DFT results

TiS<sub>2</sub>(0001) (P-3m1)/DyCl<sub>3</sub>(021) (Cmcm) was studied in r²SCAN+rVV10, where its interfacial work of separation equals 0.126 J m-2, its shortest interatomic distance across the interface equals 3.21 Å and its interface dipole Δ equals 0.138 eV.
AgMg(110) on top of Ta<sub>2</sub>C(0001) (anti-CdI2 type) was studied in r²SCAN+rVV10, where its interfacial work of separation equals 3.32 J m-2, its W<sub>ad</sub> (capped at 2γ_metal) equals 2.18 J m-2, its equilibrium wetting angle θ<sub>eq</sub> equals 0 deg and its interfacial separation equals 2.43 Å.
Cu<sub>3</sub>Sn(001) (Pmmn)/TeO<sub>3</sub>(11-20) (R-3c) was studied in r²SCAN+rVV10 (remark: this method failed a lab check: work of separation), where its interfacial work of separation equals 2.31 J m-2.
MgNb<sub>2</sub>O<sub>6</sub>(010) (Pbcn)/SiO<sub>2</sub>(01-11) (P3<sub>2</sub>21) was studied in r²SCAN+rVV10, where its interfacial work of separation equals 1.27 J m-2, its shortest interatomic distance across the interface equals 1.63 Å and its interface dipole Δ equals -0.463 eV.
Within r²SCAN+rVV10, Al(100) (Fm-3m)/LiI(100) (Fm-3m) (remark: this method failed a lab check: work of separation) is found to have an interfacial work of separation of 0.262 J m-2.
Within r²SCAN+rVV10, Pca21 HfO2(100) on Fm-3m Rb2TeCl6(100) is found to have an interfacial work of separation of 0.38 J m-2, a shortest interatomic distance across the interface of 2.80 Å and an interface dipole Δ of 2.21 eV.
Within r²SCAN+rVV10, CuAlSe<sub>2</sub>(101) (I-42d)/Ba<sub>2</sub>HfS<sub>4</sub>(110) (I4/mmm) is found to have an interfacial work of separation of 0.66 J m-2, a shortest interatomic distance across the interface of 2.18 Å and an interface dipole Δ of 0.27 eV.
Within r²SCAN+rVV10, WN(10-10) (P-6m2)/VN(100) (Fm-3m) is found to have an interfacial work of separation of 2.38 J m-2, a shortest interatomic distance across the interface of 2.07 Å and a contact potential difference (CPD) of 1.27 eV.
V<sub>5</sub>Si<sub>3</sub>(100) (I4/mcm)/SnO<sub>2</sub>(100) (P4<sub>2</sub>/mnm) was studied in r²SCAN+rVV10 (remark: this method failed a lab check: work of separation), where its interfacial work of separation equals 3.95 J m-2.
Within r²SCAN+rVV10, La<sub>2</sub>BiO<sub>2</sub>(101) (I4/mmm)/PbS(111) (Fm-3m) (remark: this method failed a lab check: work of separation) is found to have an interfacial work of separation of 0.88 J m-2.
Within r²SCAN+rVV10, Li(100) (Im-3m)/RuGe(100) (P2<sub>1</sub>3) (remark: this method failed a lab check: work of separation) is found to have an interfacial work of separation of 2.23 J m-2.
Ca<sub>4</sub>Bi<sub>2</sub>O(001) (I4/mmm)/SiO<sub>2</sub>(01-11) (P3<sub>2</sub>21) was studied in r²SCAN+rVV10, where its interfacial work of separation equals 0.708 J m-2, its shortest interatomic distance across the interface equals 2.10 Å and its interface dipole Δ equals -0.275 eV.
Within r²SCAN+rVV10, YCo<sub>5</sub>(11-21) (P6/mmm)/W(100) (Im-3m) is found to have an interfacial work of separation of 5.23 J m-2, a shortest interatomic distance across the interface of 2.34 Å and a contact potential difference (CPD) of -0.421 eV.
Pt(111) on top of Ni<sub>2</sub>Si(210) (Co2Si type) was studied in r²SCAN+rVV10 (remark: this method failed its lab check), where its interfacial work of separation equals 4.11 J m-2, its W<sub>ad</sub> (capped at 2γ_metal) equals 4.11 J m-2 and its equilibrium wetting angle θ<sub>eq</sub> equals 17 deg.
Within r²SCAN+rVV10, Rh(111) on top of Ta<sub>2</sub>C(01−11) (anti-CdI2 type) (remark: this method failed its lab check) is found to have an interfacial work of separation of 4.85 J m-2, a W<sub>ad</sub> (capped at 2γ_metal) of 4.85 J m-2 and an equilibrium wetting angle θ<sub>eq</sub> of 35 deg.
Within r²SCAN+rVV10, Cmcm CaAg(010) on C2/c Y2SiO5(11-1) (remark: this method failed a lab check: work of separation) is found to have an interfacial work of separation of 1.23 J m-2.
Fd-3m ZnRh2O4(111) on Pmn21 Cu2HgSiS4(110) was studied in r²SCAN+rVV10, where its interfacial work of separation equals 1.32 J m-2, its shortest interatomic distance across the interface equals 1.99 Å and its interface dipole Δ equals -0.533 eV.
Within r²SCAN+rVV10, PbTiO<sub>3</sub>(100) (P4mm)/Pr<sub>2</sub>O<sub>2</sub>Se(01-11) (P-3m1) is found to have an interfacial work of separation of 1.51 J m-2, a shortest interatomic distance across the interface of 1.96 Å and an interface dipole Δ of 0.31 eV.
Ga(010) on top of Mo-terminated MoB<sub>2</sub>(0001) (rhombohedral MoB<sub>2</sub> type) was studied in r²SCAN+rVV10, where its interfacial work of separation equals 3.54 J m-2, its W<sub>ad</sub> (capped at 2γ_metal) equals 2.64 J m-2, its equilibrium wetting angle θ<sub>eq</sub> equals 0 deg and its interfacial separation equals 2.08 Å.
KBr(110) (Fm-3m)/YPtSb(110) (F-43m), coincidence cell 2 was studied in r²SCAN+rVV10, where its interfacial work of separation equals 0.895 J m-2, its shortest interatomic distance across the interface equals 3.15 Å and its interface dipole Δ equals -1.64 eV.
CdS(110) (F-43m)/Ba<sub>4</sub>Ta<sub>2</sub>O<sub>9</sub>(0001) (P6<sub>3</sub>/m), coincidence cell 2 was studied in r²SCAN+rVV10, where its interfacial work of separation equals 0.791 J m-2, its shortest interatomic distance across the interface equals 2.11 Å and its interface dipole Δ equals 3.23 eV.
Ni<sub>3</sub>N(0001) (P6<sub>3</sub>22)/W(111) (Im-3m) was studied in r²SCAN+rVV10, where its interfacial work of separation equals 4.93 J m-2, its shortest interatomic distance across the interface equals 2.30 Å and its contact potential difference (CPD) equals 1.15 eV.
TaS<sub>2</sub>(0001) (P6<sub>3</sub>/mmc)/WP<sub>2</sub>(111) (Cmc2<sub>1</sub>) was studied in r²SCAN+rVV10, where its interfacial work of separation equals 1.07 J m-2, its shortest interatomic distance across the interface equals 2.16 Å and its contact potential difference (CPD) equals 1.49 eV.
ZnSe(110) (F-43m)/HgCdTe<sub>2</sub>(100) (P-4m2) [zincblende (110)] was studied in r²SCAN+rVV10, where its interfacial work of separation equals 0.165 J m-2, its shortest interatomic distance across the interface equals 2.73 Å and its interface dipole Δ equals 0.281 eV.
BaTe(100) (Fm-3m)/CsHgF<sub>3</sub>(100) (Pm-3m) was studied in r²SCAN+rVV10, where its interfacial work of separation equals 1.43 J m-2, its shortest interatomic distance across the interface equals 2.47 Å and its interface dipole Δ equals -0.13 eV.
Within r²SCAN+rVV10, Cr(110) on Ti-ended Ti5Si3(0001) (Mn5Si3 structure) is found to have an interfacial work of separation of 2.75 J m-2, a W<sub>ad</sub> (capped at 2γ_metal) of 2.75 J m-2, an equilibrium wetting angle θ<sub>eq</sub> of 97 deg and an interfacial separation of 1.04 Å.
In(001) (I4/mmm)/Ba<sub>3</sub>TiS<sub>5</sub>(001) (I4/mcm) was studied in r²SCAN+rVV10 (remark: this method failed a lab check: work of separation), where its interfacial work of separation equals 0.647 J m-2.
NaF(100) (Fm-3m)/MoS<sub>2</sub>(0001) (P6<sub>3</sub>/mmc) was studied in r²SCAN+rVV10, where its interfacial work of separation equals 0.254 J m-2, its shortest interatomic distance across the interface equals 3.12 Å and its interface dipole Δ equals -0.121 eV.
P-3m1 Pd3P2S8(0001) on Fm-3m HgF2(111) was studied in r²SCAN+rVV10, where its interfacial work of separation equals 0.15 J m-2, its shortest interatomic distance across the interface equals 3.07 Å and its interface dipole Δ equals -0.47 eV.
Pt(111) on top of LaAlO<sub>3</sub>(10−10) (rhombohedral perovskite type) was studied in r²SCAN+rVV10 (remark: this method failed a lab check: a work of adhesion's change between two substrates), where its interfacial work of separation equals 1.13 J m-2, its W<sub>ad</sub> (capped at 2γ_metal) equals 1.13 J m-2 and its equilibrium wetting angle θ<sub>eq</sub> equals 117 deg.
Within r²SCAN+rVV10, ThP(100) (Fm-3m)/Nb(100) (Im-3m) is found to have an interfacial work of separation of 2.60 J m-2, a shortest interatomic distance across the interface of 2.55 Å and a contact potential difference (CPD) of -0.79 eV.
Within r²SCAN+rVV10, TaB(010) (Cmcm)/NbRuSb(110) (F-43m) (remark: this method failed a lab check: work of separation) is found to have an interfacial work of separation of 4.22 J m-2.